First-principles data

We ran HSE06 on monoclinic gold(I) fluoride in P21/m and found that its high-frequency dielectric constant ε∞ is 12.3, its refractive index n is 3.50, its refractive index anisotropy (Δn) is 2.778, its normal-incidence reflectance below the band gap is 0.309 and its αe is 5.51 Å³ per formula unit. We ran r2SCAN on hexagonal Lu3Ni7B2 in P63/mmc and found that its DOS(EF) is 0.45 per eV per atom. When Cs3La2SmS6 in C2/m is calculated with r2SCAN+rVV10, the electron effective mass along b is 0.53 m0, the electron effective mass along a direction 4° from [100] is 0.54 m0 and the electron effective mass at 4° from the normal to the ab plane is 0.61 m0. When Rb3ScCl6 in Fm-3m is calculated with HSE06, the computed VBM–CBM gap is 5.8 eV.